Simulation summary

r²SCAN run on As4Pd7Pr3 [No. 12] finished: ratio of the second-greatest to the greatest of the three principal plasma energies = 0.78, share of sunlight that a flat surface absorbs = 51 %, transmittance of daylight through a film 10 nm thick = 29 %, plasmonic quality −ε1/ε2 at 633 nm = 0.00, reflectance at 633 nm = 42 %, contrast of the reflectance between polarisations at 633 nm = 8 points
mBEEF run on RuRh3 [Pm-3m], (111) surface, 8.7 Å film (remark: doubtful) finished: density of states within about 0.2 eV of the Fermi level = 1.310 states/eV per atom
HSE run on Au2Ba4O8Sr [No. 139] finished: electronic permittivity = 4.20, refractive index = 2.05, birefringence = 0.149, reflectance below the gap = 0.119, electronic polarisability = 31.5 Å³ per formula unit
SOGGA run on Ac2MgO4 [No. 139] finished: theoretical smallest direct gap = 2.521 eV
vdW-DF-cx run on Hf3Sn [No. 194] (remark: doubtful: it includes the strain energy of another functional's geometry) finished: formation energy = -0.3 eV per atom
HSE run on Li3Sc2Se6Tb [No. 12] (remark: 4f levels left out) finished: theoretical band gap = 2.1 eV
r²SCAN run on Co2Hf2Zn [No. 71] finished: theoretical band gap = 0.0 eV
r2SCAN+U+rVV10 shifted to the HSE06 gap run on AgCl6CsMo [No. 149] finished: refractive index at long wavelengths = 1.93, electronic permittivity = 3.73, refractive index at 589 nm = 1.87, birefringence at long wavelengths = 0.244, birefringence at 589 nm = 0.076, onset of direct absorption at 1 per μm = 1.30 eV
phonons alone in r2SCAN, at 300 K run on BBeSc2Se [No. 187], spin-orbit: if heavy finished: phonon-limited resistivity at 300 K in r2SCAN, with any correction for spin-orbit coupling = 35.26 μΩ cm, mean free path of electrons at 300 K in r2SCAN, with any correction for spin-orbit coupling = 4.8 nm
r2SCAN shifted to the HSE06 gap run on AcC2LiN4 [No. 11] finished: refractive index at 589 nm (along b) = 1.78, refractive index at 589 nm (at 29° from a) = 2.03, refractive index at 589 nm (at 40° from c) = 2.22
r2SCAN+rVV10 with HSE06 band edges run on Cu2Al2Te3S [C2], interstitial H, in the growth that favours it most finished: formation energy with Fermi level at valence band top (charge +1) = 1.19 eV, formation energy with Fermi level at valence band top (charge 0) = 2.02 eV, formation energy with Fermi level at valence band top (charge -1) = 2.30 eV
DFT-LDA run on ditantalum silicide [No. 140] finished: lowest optical phonon at the zone centre (negative if imaginary) = 110.3 cm⁻¹
r²SCAN run on AsBi2Rh3 [No. 36] finished: reflectance (450 nm) = 53 %, reflectance (550 nm) = 53 %, reflectance (633 nm) = 53 %, reflectance (650 nm) = 54 %
HSE run on CdGeK2 [No. 63], 2 GPa finished: longest distance from K to its first shell of neighbours = 4.304 Å, change in volume = -9.333 %
r²SCAN run on RhSn4Y2 [No. 38] finished: reflectance (450 nm) = 50 %, reflectance (550 nm) = 52 %, reflectance (633 nm) = 52 %, reflectance (650 nm) = 52 %
HSE run on chopinite magnesium phosphate [No. 14] finished: theoretical least direct gap = 7.25 eV, theoretical band gap with spin-orbit coupling = 7.05 eV